With vdW-DF, we obtain for HfTiSnPtSe<sub>8</sub> (P2/m) (remark: doubtful: the cell and its end members may not have kept one structure) an enthalpy of mixing ΔH<sub>mix</sub> from the P2/m end members Hf<sub>2</sub>SnPtSe<sub>8</sub> and Ti<sub>2</sub>SnPtSe<sub>8</sub> of -1.975 meV per atom.